DFT results

Hf-Ti-In compound Hf2Ti3In2 in C2/m | DFT-r2SCAN | elastic constant (C44) 65.8 GPa | elastic constant (C55) 50.6 GPa | elastic constant (C66) 72.6 GPa | elastic constant (C15) 15.8 GPa | elastic constant (C25) -8.8 GPa | elastic constant (C35) -16.9 GPa
Ca-Sc-Al compound CaSc5Al3 in P6_3/mcm | DFT-r2SCAN | elastic constant (C11) 136 GPa | elastic constant (C12) 46.0 GPa | elastic constant (C13) 23.9 GPa | elastic constant (C33) 121 GPa | elastic constant (C44) 47.2 GPa